Simulation summary

Crystal	Space group	Theory	Result
W3CrO12	Pmm2, orthorhombic	GGA-PBE	conventional cell volume 223.8 Å³; number of atoms in the cell 16
HfAl	P-6m2, hexagonal	GGA-PBEsol	unit cell volume 38.06 Å³; number of atoms in the cell 2; volume per atom 19.03 Å³
Zn2Be11S12	I-4m2, tetragonal	r²SCAN	cell volume V (50 atoms) 744.5 Å³
Os2P2NCl	Pc, monoclinic	SevenNet-l3i5+D3(BJ) (machine-learned potential)	unit cell volume (12 atoms) 165.7 Å³; volume per atom 13.81 Å³
BiCu4O3	P-1, triclinic	r2SCAN+rVV10	cell volume (Z = 10) 1060 Å³; volume per atom 13.25 Å³
Al5PAs3Sb	R3m, rhombohedral	GFN1-xTB (tight binding)	unit cell volume (hexagonal axes, 30 atoms) 667.6 Å³; volume per atom 22.25 Å³
cubic perovskite CsSnBr3	-	DFT-LDA	conventional cell volume (Z = 1) 186.6 Å³; volume per atom 37.32 Å³
KSr2Ni8Sn3	Pnnm, orthorhombic	GGA-PBE	unit cell volume 553.0 Å³; number of formula units Z 2
Li4BaSn4Te7	P-3m1, trigonal	r²SCAN	unit-cell volume 488.0 Å³; number of formula units Z 1
BaSr4N2S2	C2/m, monoclinic	PBEsol0	cell volume V 453.5 Å³; number of formula units Z 2
SnSi9	I-4m2, tetragonal	GFN1-xTB (tight binding)	unit cell volume 456.4 Å³; number of formula units Z 2
Mg2CdAu3Zn2	Immm	SevenNet-0 (machine-learned potential)	unit cell volume (16 atoms) 285.2 Å³; volume per atom 17.83 Å³
tetragonal Fe2B	I4/mcm, tetragonal	r²SCAN	conventional cell volume 109.8 Å³; number of formula units Z 4
LaRuIn	P-62m, hexagonal	PET-OMAD-S (machine-learned potential)	unit cell volume (9 atoms) 199.4 Å³; volume per atom 22.15 Å³
NaInS2	I-42d, tetragonal	HSE	cell volume V (16 atoms) 429.9 Å³; volume per atom 26.87 Å³
Ca2Pd2Ru2SiGe3	C2, monoclinic	GGA-PBEsol	conventional cell volume (20 atoms) 349.9 Å³; volume per atom 17.50 Å³
Pb2ZrSnO6	Fm-3m, cubic	GGA-PBE	cell volume V 573.5 Å³; number of atoms in the cell 40
Ru3Zn2Sn	P-3m1, trigonal	GGA-PBEsol	volume of the unit cell 85.64 Å³; number of atoms in the cell 6; volume per atom 14.27 Å³
Y3Al2	I4/mcm, tetragonal	r²SCAN	unit cell volume (80 atoms) 2123 Å³
TiPdAu	I4mm, tetragonal	GGA-PBEsol	volume of the unit cell (6 atoms) 93.77 Å³
Ruddlesden–Popper Sr3Co2O5Cl2	-	r²SCAN	unit cell volume 366.0 Å³; number of formula units Z 2; volume per atom 15.25 Å³
AuLaO2	R-3m, rhombohedral	PET-MAD-S 1.6 (machine-learned potential)	conventional cell volume (hexagonal axes, 12 atoms) 232.0 Å³
CrCl2	Pnnm	HSEsol	unit-cell volume (Z = 2) 136.8 Å³
Ti2RuO5	P21/c	r2SCAN+U	volume of the conventional unit cell 675.2 Å³; number of formula units Z 8
Zr2TiS6	C2/m, monoclinic	r2SCAN+D3(BJ)	unit-cell volume (Z = 2) 388.4 Å³
PbNiO3	R3c, rhombohedral	r2SCAN+U	unit cell volume (hexagonal axes) 355.2 Å³; number of formula units Z 6
C15H12O2	P21	r2SCAN+rVV10	cell volume (Z = 2) 529.0 Å³; volume per atom 9.120 Å³
Lu3Pt4	R-3, rhombohedral	r²SCAN	cell volume V (hexagonal axes) 810.6 Å³; number of atoms in the cell 42; volume per atom 19.30 Å³
SnSi2	I41/amd	SCAN	unit cell volume (Z = 4) 292.8 Å³
In2Ga3P4As	R3m	r2SCAN-L	unit cell volume (hexagonal axes) 690.6 Å³; number of atoms in the cell 30
Cu3Ni2SbO6	C2/m	r²SCAN	unit cell volume 278.4 Å³; number of atoms in the cell 24
HfSn2O6	P2_1/c, monoclinic	r2SCAN+rVV10	conventional cell volume 869.0 Å³; number of atoms in the cell 72